DFT results

Q: What does band alignment in G0W0 (on r2SCAN's bands) give for a (0001)-oriented ordered In0.5Ga0.5Se surface in P3m1 (remark: from the mean of two faces 0.5 eV apart)?
A: The surface G0W0 ionization potential is 5.64 eV and the depth of the G0W0 conduction band minimum below the vacuum level at the most stable surface is 4.46 eV.